DFT (PBEsol) run on Mn4Rh4Ir3PtSi4 in P-43m finished: unit cell volume (Z = 1) = 210.6 Å³
DFT-LDA run on rocksalt yttrium monoselenide in Fm-3m finished: cell volume V = 178.8 Å³, number of formula units Z = 4